DFT results

Q: What does PET-MAD-S 1.6 (machine-learned potential) give for TaVSe5 in Pm?
A: The cell volume (7 atoms) is 218.2 Å³.

Task: estimate the PET-MAD-S 1.6 (machine-learned potential) result for CdS in P63mc.
Answer: cell volume V 405.8 Å³, number of atoms in the cell 16 and volume per atom 25.36 Å³

Task: estimate the r2SCAN meta-GGA result for Ag2GaAl in R3m.
Answer: unit cell volume (hexagonal axes) 200.8 Å³, number of formula units Z 3 and volume per atom 16.73 Å³

Task: estimate the r2SCAN+rVV10 result for K2Hg2SbAs in P3m1.
Answer: volume of the unit cell 187.3 Å³ and number of formula units Z 1

Q: What does PBE+D3(BJ) give for BiSbTe3 in Cm?
A: The unit cell volume (Z = 2) is 325.6 Å³ and the volume per atom is 32.56 Å³.

Task: estimate the rSCAN result for KGaSi in P63/mmc.
Answer: unit cell volume (Z = 2) 162.8 Å³

Task: estimate the DFT (PBEsol) result for CuAu2InSb2 in P-4m2.
Answer: unit cell volume 133.8 Å³ and number of atoms in the cell 6

Q: What does MACE-MPA-0 (machine-learned potential) give for Pb3SnS4 in Pmma?
A: The cell volume V (Z = 2) is 430.2 Å³.

Task: estimate the r2SCAN+rVV10 result for C16H18ClNO3 in P21.
Answer: unit cell volume (78 atoms) 729.3 Å³ and volume per atom 9.350 Å³

Task: estimate the DFT (PBEsol) result for CuGa2AsSe2 in I-4m2.
Answer: volume of the unit cell (12 atoms) 262.9 Å³

Q: What does SevenNet-0 (machine-learned potential) give for wurtzite CdO in P63mc?
A: The unit-cell volume (4 atoms) is 68.11 Å³.

Q: What does MS-PBEl give for SrZn2AlGe in I4mm?
A: The cell volume is 206.6 Å³ and the number of formula units Z is 2.

Q: What does r2SCAN meta-GGA give for NaRhAs in P4/nmm?
A: The conventional cell volume is 113.5 Å³, the number of formula units Z is 2 and the volume per atom is 18.92 Å³.

Task: estimate the DFT (PBEsol) result for MgCdPt4Ga2 in Cmmm.
Answer: volume of the unit cell (16 atoms) 243.7 Å³

Task: estimate the Stillinger-Weber (force field) result for ZnS in Cm.
Answer: unit cell volume (16 atoms) 316.0 Å³

Q: What does B3LYP give for A15 V3Si in Pm-3n?
A: The unit cell volume is 104.1 Å³, the number of formula units Z is 2 and the volume per atom is 13.01 Å³.

Task: estimate the r2SCAN meta-GGA result for Ba2MgS2Br2 in I4/mmm.
Answer: volume of the unit cell (14 atoms) 412.2 Å³

Task: estimate the r2SCAN meta-GGA result for wurtzite GaP in P63mc.
Answer: cell volume (4 atoms) 80.91 Å³

Task: estimate the r2SCAN+U+rVV10 result for Pb2NiF6 in P42/ncm.
Answer: conventional cell volume 487.1 Å³ and number of atoms in the cell 36

Q: What does HSE06 hybrid DFT give for In2B2NAs3 in Amm2?
A: The unit cell volume is 288.3 Å³, the number of formula units Z is 2 and the volume per atom is 18.02 Å³.

Task: estimate the MACE-MPA-0 (machine-learned potential) result for Cd2HfSnO6 in R3.
Answer: unit cell volume (hexagonal axes, Z = 3) 387.4 Å³

Task: estimate the optB86b-vdW result for IrCuAl4 in R-3m.
Answer: unit cell volume (hexagonal axes) 297.5 Å³ and number of formula units Z 3

Q: What does SCAN give for cubic K3Sb?
A: The unit cell volume is 595.1 Å³ and the number of atoms in the cell is 16.

Q: What does SevenNet-0 (machine-learned potential) give for CoAg2Cu in P4/mmm?
A: The unit-cell volume is 58.95 Å³ and the number of atoms in the cell is 4.

Q: What does r2SCAN+rVV10 give for Sr6RhN in C2/m?
A: The volume of the unit cell is 596.8 Å³ and the number of formula units Z is 2.

Task: estimate the r2SCAN meta-GGA result for ZrIn3 in I4/mmm.
Answer: conventional cell volume 179.0 Å³ and number of atoms in the cell 8

Task: estimate the DFT-LDA result for Y2InGaO6 in P-6m2.
Answer: unit-cell volume 128.8 Å³ and number of formula units Z 1

Task: estimate the r2SCAN meta-GGA result for ZrIn2 in Fddd.
Answer: unit cell volume 553.1 Å³ and number of formula units Z 8

Q: What does r2SCAN meta-GGA give for Nb6PtGa in I4/mmm?
A: The unit cell volume is 276.2 Å³ and the number of formula units Z is 2.

Task: estimate the PET-MAD-S 1.6 (machine-learned potential) result for SnSi5Ge6 in C2.
Answer: unit-cell volume (Z = 2) 539.1 Å³

Q: What does r2SCAN meta-GGA give for Zr5TiPt4Ni2 in Pm?
A: The unit-cell volume is 214.0 Å³, the number of formula units Z is 1 and the volume per atom is 17.84 Å³.

Task: estimate the r2SCAN meta-GGA result for CrFeCoSn in F-43m (remark: doubtful: the cells may be in different spin or electronic states, so their differences needn't come from the stated change).
Answer: unit cell volume 225.5 Å³ and number of formula units Z 4